According to HSE06+BSE, La2Si2O7 [C2/m] (remark: doubtful) has a binding energy E_b of the lowest-energy direct exciton of 0.962 eV, a spectral position of the lowest-energy bright exciton of 5.458 eV and a n_BSE(589 nm) of 1.781. In experiments on La2Si2O7 (phase not stated), the refractive index is 1.752 (at 589 nm, least principal value).

According to DFT-r2SCAN, yttrium magnesium boride (YMgB) [Cmcm, no. 63] has an optical dielectric constant (real part, 633 nm) of -8.7 and an imaginary permittivity ε″ at 633 nm of 17.

At the r²SCAN+U level, Fr2CuCr4O14·2H2O [P-1] shows an E_hull of 0.0 meV/atom, a ρ_calc of 3.99 g cm⁻³ and a heat of formation with spin-orbit effects included of -1.572 eV/atom.

According to DFT-r2SCAN, palladium gold phosphide (Pd8Au2P) [Immm, no. 71] has an unscreened Drude plasma frequency ħω_p of 3.99 eV, a lowest of the three principal unscreened plasma energies of 3.31 eV, a lowest plasmon excitation energy of 22.70 eV, a Q_LSP (−ε′/ε″) at 633 nm of 0.48, an absorptance averaged over the solar spectrum in the opaque limit of 36 % and a daylight transmission at 10 nm thickness of 26 %.

According to DFT-r2SCAN, lithium technetium oxide (Li5TcO6) [C2/m, no. 12] (at 300 K) has a third-order anharmonic force in classically sampled thermal configurations as a percent of the harmonic force of 20, a % of heat-carrying phonon scattering from 4ph processes of 13 and a percentage of κ_lat carried by phonon coherences of 15.

According to DFT-r2SCAN, Sc5Co2Ag intermetallic [I4/mcm, no. 140] has a plasma energy of 2.04 eV, an RMS Fermi velocity of 1.92 ×10⁵ m/s, a product of resistivity and mean free path of 24.9 ×10⁻¹⁶ Ω m², a ħω_p,min of 1.87 eV, a largest principal plasma frequency of 2.12 eV and a resistivity × MFP along the best axis of 23.6 ×10⁻¹⁶ Ω m².

At the DFT-HSE06 level, CdBe4S3Te2 [Imm2] (+2.25% shear strain between [001] and [100]) shows a computed bandgap energy of 1.59 eV.

At the r²SCAN+U level, NiS3O9 [Cc, no. 9] shows a total magnetic moment per atom of 0.00 Bohr magnetons per atom.

According to HSE06 with spin–orbit coupling, free carriers (electrons) in Ag2ZnSiO4 [I-4, no. 82] has a peak thermoelectric power factor per relaxation time at 300 K of 2.5 ×10¹⁰ W/(m K² s), a peak thermoelectric power factor per relaxation time at 600 K of 6.9 ×10¹⁰ W/(m K² s) and a peak thermoelectric power factor per relaxation time at 900 K of 12 ×10¹⁰ W/(m K² s).

According to r²SCAN+rVV10, C12H10HgSe2 [P21/c, no. 14] has a 5d-projected electron count per Hg site in the occupied bands of 9.9, an occupied Hg 5d band center relative to the valence band maximum of -6.37 eV, a 2p-projected electron count per C site in the occupied bands of 3.1, a 1s-projected electron count per H site in the occupied bands of 0.7, an occupied H 1s band center relative to the valence band maximum of -6.30 eV and a 4p-projected electron count per Se site in the occupied bands of 4.4.

According to DFT-HSE06, titanium molybdenum vanadium oxide (TiMoVO6) [P-31c, no. 163] has a total magnetic moment per atom of 0.33 Bohr magnetons per atom.

According to DFT-r2SCAN, Ag2CdSiTe4 [I-42m, no. 121] has a hole effective mass (harmonic mean over directions) of 0.201 m₀.

According to DFT-r2SCAN, MnPt12Al3 [P4/mmm] has a 3d-projected electron count per Mn site in the occupied bands of 5.5, an occupied Mn 3d band center relative to the Fermi level of -2.87 eV, a 5d-projected electron count per Pt site in the occupied bands of 9.0, an occupied Pt 5d band center relative to the Fermi level of -3.60 eV, a 3p-projected electron count per Al site in the occupied bands of 2.1 and an occupied Al 3p band center relative to the Fermi level of -5.06 eV.

At the DFT-r2SCAN level, hemusite (Cu6SnMoS8) shows an E_f of -0.50 eV/atom.

At the DFT-r2SCAN level, sodium mercury palladium fluoride (Na2HgPdF6) [P1, no. 1] shows an effective mass of electrons at an angle of 15° to the crystallographic b axis of 0.88 m₀, an effective electron mass at 28° to the [10−1] direction of 1.8 m₀ and an effective electron mass at 11° to the [1−11] direction of 3.2 m₀.

According to DFT-HSE06, Ag3F8 [P21/c] has a computed minimum vertical gap between the valence and conduction bands of 2.43 eV.

At the DFT-r2SCAN level, Pd6Pt5Sn intermetallic [Cmmm, no. 65] shows a 4d-projected electron count per Pd site in the occupied bands of 9.3, an occupied Pd 4d band center relative to the Fermi level of -2.76 eV, a 5d-projected electron count per Pt site in the occupied bands of 9.0, an occupied Pt 5d band center relative to the Fermi level of -2.99 eV, a 5s-projected electron count per Sn site in the occupied bands of 1.3 and an occupied Sn 5s band center relative to the Fermi level of -8.55 eV.

According to r²SCAN+U, NiGa(BO3)2 [P-1] has a C11 of 447 GPa, a C12 of 139 GPa, a C13 of 95.7 GPa, a C22 of 360 GPa, a C23 of 81.7 GPa and a C33 of 253 GPa.

According to DFT-r2SCAN, K2Ge(IO3)6 [R-3, no. 148] has a largest ω_LO among the polar modes of 833 cm⁻¹.

According to r²SCAN+rVV10, C3H6N8O [P21/c, no. 14] has a m*_DOS (electrons) of 20 m₀, a conduction band effective density of states N_c at 300 K of 2.3e+21 cm⁻³, a gap to the next-higher conduction band of 0.00 eV, a m_h of 7.0 m₀, a valence band DOS mass of 6.9 m₀ and a valence band effective density of states N_v at 300 K of 4.6e+20 cm⁻³.

At the DFT-r2SCAN level, lithium actinium iridium oxide (LiAc2IrO6) [P21/c, no. 14] shows a plasma energy of 0.36 eV, an RMS Fermi velocity of 0.76 ×10⁵ m/s, a product of resistivity and mean free path of 314 ×10⁻¹⁶ Ω m², a ħω_p,min of 0.30 eV, a largest principal plasma frequency of 0.40 eV and a resistivity × MFP along the best axis of 251 ×10⁻¹⁶ Ω m².

At the r²SCAN with spin–orbit coupling level, p-type conduction in InAsS3 [Cmc21, no. 36] (remark: The undoped crystal's own electrons and holes change the coefficient by 10 μV/K or more up to 10¹⁸ per cm³ at 900 K, and the second set's often at heavier doping and lower temperature too. Those values hang on the gap, and on giving electrons and holes the same relaxation time. r2SCAN usually makes a gap too narrow. HSE06 gives these bands a gap of 1.48 eV) shows a (PF/τ)_max (300 K, abs(S) ≥ 100 μV/K) of 16 ×10¹⁰ W/(m K² s).

According to DFT (LDA), chalcopyrite CuBTe2 has a bulk modulus B of 87 GPa.

According to r²SCAN+rVV10, lead cadmium telluride (Pb3CdTe4) [Pm-3m, no. 221] has a modulus of rigidity of 26 GPa and a Young's modulus E of 65 GPa.